Simulation summary

1. MgAgAl (Pnma, no. 62): DFT (r2SCAN) CIELAB lightness 84, color coordinate a* -2, b* value -7, C* (CIELAB color) 7
2. Sc2FeAu (P4/mmm, no. 123): DFT (r2SCAN) CIELAB lightness 74, color coordinate a* 1, b* value 5, C* (CIELAB color) 5
3. Mg3TiIr2 (Fd-3m): DFT (r2SCAN) CIELAB lightness 79, color coordinate a* -1, b* value -6, C* (CIELAB color) 6
4. La2PdAu4Ga3 (P-4m2, no. 115): DFT (r2SCAN) CIELAB lightness 79, color coordinate a* -2, b* value 6, C* (CIELAB color) 7
5. MgHf3Ir4 (R-3m, no. 166): DFT (r2SCAN) CIELAB lightness 70, color coordinate a* 5, b* value 5, C* (CIELAB color) 7
6. Pt2Al (Pmma, no. 51): DFT (r2SCAN) CIELAB lightness 83, color coordinate a* 1, b* value 4, C* (CIELAB color) 4
7. HfAu6Zn6 (P6/mmm, no. 191): DFT (r2SCAN) CIELAB lightness 82, color coordinate a* 2, b* value -1, C* (CIELAB color) 2
8. perovskite RbYbF3: DFT (r2SCAN) CIELAB lightness 25, color coordinate a* -1, b* value -13, C* (CIELAB color) 13
9. Hf5Fe3 (P4/mmm): DFT (r2SCAN) CIELAB lightness 76, color coordinate a* 4, b* value 3, C* (CIELAB color) 5
10. Y2CuGa5 (I4mm, no. 107): DFT (r2SCAN) CIELAB lightness 85, color coordinate a* -1, b* value 0.00, C* (CIELAB color) 1
11. Hf3ZrAl8 (R3m, no. 160): DFT (r2SCAN) CIELAB lightness 82, color coordinate a* -1, b* value 1, C* (CIELAB color) 1
12. Ti2Cr3Si (R-3m): DFT (r2SCAN) CIELAB lightness 82, color coordinate a* -2, b* value 5, C* (CIELAB color) 5
13. AgAu4Zn (C2/m): DFT (r2SCAN) CIELAB lightness 91, color coordinate a* -2, b* value 31, C* (CIELAB color) 31
14. Ba2CdGa7 (P-4m2): DFT (r2SCAN) CIELAB lightness 80, color coordinate a* 2, b* value -2, C* (CIELAB color) 3
15. Y4RuGa12 (Im-3m, no. 229): DFT (r2SCAN) CIELAB lightness 79, color coordinate a* 3, b* value 0.00, C* (CIELAB color) 3
16. Zr3Rh2IrGa3 (P-62m): DFT (r2SCAN) CIELAB lightness 78, color coordinate a* -4, b* value 1, C* (CIELAB color) 4
17. Mg4NiRh3 (R-3m): DFT (r2SCAN) CIELAB lightness 82, color coordinate a* -1, b* value 3, C* (CIELAB color) 3
18. Ca2Mg3Ga2 (C2/m, no. 12): DFT (r2SCAN) CIELAB lightness 86, color coordinate a* -2, b* value 6, C* (CIELAB color) 6
19. Sr4YbF10 (I4/mmm, no. 139): DFT (r2SCAN) CIELAB lightness 21, color coordinate a* 6, b* value -3, C* (CIELAB color) 7
20. Y2CuAs2 (P63/mmc, no. 194): DFT (r2SCAN) CIELAB lightness 74, color coordinate a* -3, b* value 11, C* (CIELAB color) 11
21. LiZr3Ir4 (I4/mmm, no. 139): DFT (r2SCAN) CIELAB lightness 76, color coordinate a* 3, b* value 2, C* (CIELAB color) 4
22. Zr2MnFe3 (P63/mmc): DFT (r2SCAN) CIELAB lightness 81, color coordinate a* -1, b* value 3, C* (CIELAB color) 3
23. ScRh6P4 (P-6, no. 174): DFT (r2SCAN) CIELAB lightness 76, color coordinate a* -3, b* value 1, C* (CIELAB color) 4
24. Ca2MgRh3 (P63/mmc): DFT (r2SCAN) CIELAB lightness 82, color coordinate a* -2, b* value 6, C* (CIELAB color) 7